Computed values

Ir3Mo–a-SiO2 interface by r²SCAN with HSE06 band edges (remark: a learned potential made the glass; doubtful) → hole barrier 4.53 eV
a-Sc2Sn2O7/4H-SiC gate stack by r²SCAN with hybrid band edges (remark: a learned potential made the glass) → hole barrier 2.143 eV
crystalline MoTi–a-HfSiO4 interface, with 7 O/nm² at the interface by r²SCAN with HSE06 band edges (remark: a learned potential made the glass; doubtful) → hole barrier 4.252 eV
crystalline Nb3W–a-Al2O3 interface, with 4.5 O/nm² at the interface by r²SCAN with HSE06 band edges (remark: a learned potential made the glass; doubtful) → hole barrier 4.347 eV
Sr3Ir–a-HfO2 interface by r²SCAN with HSE06 band edges (remark: a learned potential made the glass; doubtful) → hole barrier 4.61 eV
Mg (0001)/monolayer PbI2 by r²SCAN+rVV10 with HSE06 band edges (remark: this method failed a lab check: a barrier's change between two contacts, against spectra) → hole barrier 2.864 eV
crystalline MoTc–a-HfO2 interface, with 7 O/nm² at the interface by r²SCAN with HSE06 band edges (remark: a learned potential made the glass; doubtful) → hole barrier 3.368 eV
amorphous Ge0.7Si0.3O2 on GaN by r²SCAN with hybrid band edges (remark: a learned potential made the glass) → hole barrier 2.668 eV